Simulation summary

* InLa$_2$SrN [P4/mmm, No. 123]: r²SCAN+rVV10 formation energy -0.96 eV/atom
* TaY$_2$O$_5$ [P-1, No. 2]: r²SCAN formation energy -3.58 eV/atom
* CoIrWMo [P4/mmm, No. 123], (1,1) superlattice: LDA (remark: doubtful: it includes the strain energy of another functional's geometry) formation energy -0.14 eV/atom
* antifluorite Mg$_2$Ge: r²SCAN formation energy -0.35 eV/atom [experiment: formation enthalpy = -0.398 eV/atom]
* CuSiPS [R3m]: HSE06+D3 formation energy -0.42 eV/atom
* TaZn$_2$N$_3$ [Cmc2$_1$, No. 36]: AM05 formation energy -0.67 eV/atom
* WFe5Pt6 [Cmmm]: r²SCAN formation energy -0.30 eV/atom
* Cu$_3$CsO$_2$ [P-3m1, No. 164]: HSE06 formation energy -0.79 eV/atom
* Np$_3$LiCs$_2$S$_8$ [P1, No. 1]: r²SCAN+rVV10 formation energy -1.66 eV/atom
* ZnSc$_6$S$_2$ [P-62c, No. 190]: OFR2 (remark: doubtful: it includes the strain energy of another functional's geometry) formation energy -0.85 eV/atom
* Au$_2$SrSb [Cmcm, No. 63]: r²SCAN formation energy -0.65 eV/atom
* LaPd4Sn2 [I4/mcm]: r²SCAN formation energy -0.74 eV/atom